{"formula": "BeZn5Te6", "sg": "P3m1", "xc": "r²SCAN", "lowest zone-centre optic mode frequency (negative when imaginary) [cm⁻¹]": 28.02}
{"formula": "rhombohedral Co3CuGe4", "sg": "R3", "case": "(01-12)-oriented surface", "xc": "PET-MAD, on structures that it relaxed and DFT didn't", "remark": "on the second side of (01−12), next to Co", "H2 dissociation barrier starting from the gas-phase molecule, with energies and relaxed structures from a machine-learned interatomic potential [eV]": 0.09}
{"formula": "tetragonal triiron aluminide", "sg": "I4/mmm", "case": "-2% isotropic strain within the (001) plane", "experimental value": "unstrained Fe3Al (Fm-3m): density 6.7 g/cm³", "xc": "PBEsol", "unit cell dimension a [angstrom]": 3.908, "c lattice constant [angstrom]": 11.89, "crystal density [g/cc]": 7.117, "mean nearest-neighbour distance [angstrom]": 2.450, "shortest Al nearest-neighbour distance [angstrom]": 2.447, "longest Al bond length in the first coordination shell [angstrom]": 2.462}
{"formula": "P63/mmc Li3P(10-11) on P4mm BaTiO3(110)", "xc": "r2SCAN+rVV10", "W_sep [J/m²]": 1.34, "shortest interatomic distance across the interface [angstrom]": 1.73, "interface dipole Δ [eV]": -0.832}
{"formula": "Dy7Co4InGe12", "sg": "P4/m", "xc": "r²SCAN", "Dy 5d PDOS per atom integrated over occupied states": 2.3, "dysprosium 5d band centre (filled states only, Fermi level at zero) [eV]": -2.82, "Co 3d PDOS per atom integrated over occupied states": 8.0, "cobalt 3d band centre (filled states only, Fermi level at zero) [eV]": -1.75, "In 5s PDOS per atom integrated over occupied states": 1.1, "indium 5s band centre (filled states only, Fermi level at zero) [eV]": -6.13}
{"formula": "CaLa2SnO6", "sg": "R-3", "xc": "r²SCAN", "B/G": 1.99, "vl [km/s]": 5.51, "transverse speed of sound [km/s]": 3.02, "average speed of sound [km/s]": 3.37, "Debye temp. [K]": 412, "glass limit of κ_lat [W/m·K]": 1.1}
{"formula": "rhombohedral SnZnS2", "sg": "R3m", "case": "-0.75% isotropic strain within the (0001) plane", "xc": "rev-vdW-DF2", "cell volume per atom [Å3/atom]": 24.4}
{"formula": "VIrCo", "sg": "P63/mmc", "case": "-1.5% biaxial strain in the (0001) plane", "xc": "PBEsol", "cell volume per atom [Å3/atom]": 11.9}
{"formula": "Pa3B2C4", "sg": "Immm", "xc": "r²SCAN", "Pa 6d PDOS per atom integrated over occupied states": 2.6, "Pa 5f PDOS per atom integrated over occupied states": 1.5, "protactinium 5f band centre (filled states only, Fermi level at zero) [eV]": -1.78, "B 2p PDOS per atom integrated over occupied states": 2.2, "C 2p PDOS per atom integrated over occupied states": 3.0, "carbon 2p band centre (filled states only, Fermi level at zero) [eV]": -3.19}
{"formula": "monoclinic calcium oxalate", "sg": "C2/m", "xc": "r²SCAN", "⟨V_Bader⟩(Ca) [Å3]": 12.1, "⟨V_Bader⟩(C) [Å3]": 5.3, "⟨V_Bader⟩(O) [Å3]": 16.9}
{"formula": "Ti2ZnC MAX phase", "xc": "r²SCAN", "elastic shear modulus [GPa]": 75.3, "Young's modulus of elasticity [GPa]": 190, "Poisson's ratio": 0.26, "crystal density [g/cc]": 5.25, "hydrostatic bulk modulus [GPa]": 131, "elastic anisotropy (universal index)": 0.88}
{"formula": "a-Ta0.74Al0.26Ox", "xc": "r2SCAN+rVV10", "remark": "a learned potential made the glass", "mass per unit volume [g/cc]": 6.723, "Young's modulus of elasticity [GPa]": 91.802, "average number of nearest neighbors per cation": 5.293, "average bond length [angstrom]": 1.917, "per-atom formation energy [eV/atom]": -3.052}